Within the study of a defect in DD-RSH-CAM (with r2SCAN's lattice and size correction), a H interstitial in Ag2SiTe4Zn (I-4) is found to have a defect's donor level by DD-RSH-CAM, below the conduction-band bottom of 1.09 eV, a defect's acceptor level by DD-RSH-CAM, above the valence-band top of 0.81 eV, a defect's deepest level by DD-RSH-CAM, from the nearer band edge of 0.81 eV and a formation energy of interstitial H⁺ at the valence-band top, from H2 gas, by DD-RSH-CAM of 0.99 eV.